Simulation summary

| Formula | Symmetry | System | Functional | Remark | Result |
|---|---|---|---|---|---|
| 3R delafossite YCuO2 | - | mobile electrons | HSE06 with spin–orbit coupling | - | S at carrier concentration 1e+18 cm⁻³ and T = 300 K -552 uV/K; S at carrier concentration 1e+19 cm⁻³ and T = 300 K -355 uV/K; S at carrier concentration 1e+20 cm⁻³ and T = 300 K -170 uV/K; S at carrier concentration 1e+21 cm⁻³ and T = 300 K -49 uV/K |
| Ba4SrTe5 | #166 | mobile electrons | HSE06 with spin–orbit coupling | - | S at carrier concentration 1e+18 cm⁻³ and T = 300 K -484 uV/K; S at carrier concentration 1e+19 cm⁻³ and T = 300 K -288 uV/K; S at carrier concentration 1e+20 cm⁻³ and T = 300 K -115 uV/K; S at carrier concentration 1e+21 cm⁻³ and T = 300 K -31 uV/K |
| SrSnSiS4 | P21/m | holes | r2SCAN with spin–orbit coupling | - | S at carrier concentration 1e+18 cm⁻³ and T = 300 K 542 uV/K; S at carrier concentration 1e+19 cm⁻³ and T = 300 K 346 uV/K; S at carrier concentration 1e+20 cm⁻³ and T = 300 K 170 uV/K; S at carrier concentration 1e+21 cm⁻³ and T = 300 K 83 uV/K |
| Y3GaO6 | #36 | mobile electrons | r2SCAN with spin–orbit coupling | - | S at carrier concentration 1e+18 cm⁻³ and T = 300 K -401 uV/K; S at carrier concentration 1e+19 cm⁻³ and T = 300 K -210 uV/K; S at carrier concentration 1e+20 cm⁻³ and T = 300 K -68 uV/K |
| rubidium metaarsenite | #57 | mobile electrons | r2SCAN with spin–orbit coupling | - | S at carrier concentration 1e+18 cm⁻³ and T = 300 K -734 uV/K; S at carrier concentration 1e+19 cm⁻³ and T = 300 K -536 uV/K; S at carrier concentration 1e+20 cm⁻³ and T = 300 K -338 uV/K; S at carrier concentration 1e+21 cm⁻³ and T = 300 K -146 uV/K |
| SrCuBi | #194 | mobile electrons | r2SCAN with spin–orbit coupling | The undoped crystal's own electrons and holes change the coefficient by 10 μV/K or more up to 10²⁰ per cm³ at 300 K, up to 10²¹ at 600 K and up to 10²¹ at 900 K, and the second set's often at heavier doping and lower temperature too. Those values hang on the overlap, and on giving electrons and holes the same relaxation time. r2SCAN can close a real gap | S at carrier concentration 1e+18 cm⁻³ and T = 300 K -30 uV/K; S at carrier concentration 1e+19 cm⁻³ and T = 300 K -41 uV/K; S at carrier concentration 1e+20 cm⁻³ and T = 300 K -92 uV/K; S at carrier concentration 1e+21 cm⁻³ and T = 300 K -80 uV/K |
| ZnIn3AsTe4 | P1 | electrons | HSE06 with spin–orbit coupling | - | S at carrier concentration 1e+18 cm⁻³ and T = 300 K -210 uV/K; S at carrier concentration 1e+19 cm⁻³ and T = 300 K -71 uV/K; S at carrier concentration 1e+20 cm⁻³ and T = 300 K -49 uV/K |
| Rb3ZnH5 | I4/mcm | holes | HSE06 with spin–orbit coupling | - | S at carrier concentration 1e+18 cm⁻³ and T = 300 K 504 uV/K; S at carrier concentration 1e+19 cm⁻³ and T = 300 K 308 uV/K; S at carrier concentration 1e+20 cm⁻³ and T = 300 K 133 uV/K; S at carrier concentration 1e+21 cm⁻³ and T = 300 K 37 uV/K |
| HgCd3Te4 | #215 | hole-type charge carriers | r2SCAN with spin–orbit coupling | The undoped crystal's own electrons and holes change the coefficient by 10 μV/K or more up to 10¹⁸ per cm³ at 600 K and up to 10¹⁹ at 900 K, and the second set's often at heavier doping and lower temperature too. Those values, of which some even have their sign reversed, hang on the gap, and on giving electrons and holes the same relaxation time. r2SCAN usually makes a gap too narrow. HSE06 gives these bands a gap of 0.82 eV | S at carrier concentration 1e+18 cm⁻³ and T = 300 K 458 uV/K; S at carrier concentration 1e+19 cm⁻³ and T = 300 K 264 uV/K; S at carrier concentration 1e+20 cm⁻³ and T = 300 K 101 uV/K; S at carrier concentration 1e+21 cm⁻³ and T = 300 K 30 uV/K |
| RbAg3S2 | #12 | hole-type charge carriers | HSE06 with spin–orbit coupling | - | S at carrier concentration 1e+18 cm⁻³ and T = 300 K 563 uV/K; S at carrier concentration 1e+19 cm⁻³ and T = 300 K 366 uV/K; S at carrier concentration 1e+20 cm⁻³ and T = 300 K 180 uV/K; S at carrier concentration 1e+21 cm⁻³ and T = 300 K 50 uV/K |
| alpha-arsenic | - | mobile electrons | HSE06 with spin–orbit coupling | - | S at carrier concentration 1e+18 cm⁻³ and T = 300 K 9 uV/K; S at carrier concentration 1e+19 cm⁻³ and T = 300 K 9 uV/K; S at carrier concentration 1e+20 cm⁻³ and T = 300 K 10 uV/K; S at carrier concentration 1e+21 cm⁻³ and T = 300 K -23 uV/K |
| CaTi2O5 | #59 | mobile electrons | HSE06 with spin–orbit coupling | - | S at carrier concentration 1e+18 cm⁻³ and T = 300 K -580 uV/K; S at carrier concentration 1e+19 cm⁻³ and T = 300 K -383 uV/K; S at carrier concentration 1e+20 cm⁻³ and T = 300 K -194 uV/K; S at carrier concentration 1e+21 cm⁻³ and T = 300 K -51 uV/K |
| Ag2InGaTe2Se2 | #5 | mobile electrons | r2SCAN with spin–orbit coupling | The undoped crystal's own electrons and holes change the coefficient by 10 μV/K or more up to 10¹⁸ per cm³ at 900 K, and the second set's often at heavier doping and lower temperature too. Those values hang on the gap, and on giving electrons and holes the same relaxation time. r2SCAN usually makes a gap too narrow. HSE06 gives these bands a gap of 0.99 eV | S at carrier concentration 1e+18 cm⁻³ and T = 300 K -180 uV/K; S at carrier concentration 1e+19 cm⁻³ and T = 300 K -60 uV/K |
| AgVF6 | #132 | hole-type charge carriers | HSE06 with spin–orbit coupling | The holes are so heavy that they may hop rather than move in bands, which the calculation assumes | S at carrier concentration 1e+18 cm⁻³ and T = 300 K 733 uV/K; S at carrier concentration 1e+19 cm⁻³ and T = 300 K 535 uV/K; S at carrier concentration 1e+20 cm⁻³ and T = 300 K 340 uV/K; S at carrier concentration 1e+21 cm⁻³ and T = 300 K 159 uV/K |
| Bi2GeTe4 | #166 | hole-type charge carriers | r2SCAN with spin–orbit coupling | The undoped crystal's own electrons and holes change the coefficient by 10 μV/K or more up to 10¹⁹ per cm³ at 300 K, up to 10²⁰ at 600 K and up to 10²⁰ at 900 K, and the second set's often at heavier doping and lower temperature too. Those values hang on the gap, and on giving electrons and holes the same relaxation time. r2SCAN usually makes a gap too narrow. HSE06 gives these bands a gap of 0.07 eV | S at carrier concentration 1e+20 cm⁻³ and T = 300 K 129 uV/K; S at carrier concentration 1e+21 cm⁻³ and T = 300 K 42 uV/K |
| MgZn3Se4 | #215 | mobile electrons | r2SCAN with spin–orbit coupling | - | S at carrier concentration 1e+18 cm⁻³ and T = 300 K -252 uV/K; S at carrier concentration 1e+19 cm⁻³ and T = 300 K -93 uV/K; S at carrier concentration 1e+20 cm⁻³ and T = 300 K -24 uV/K |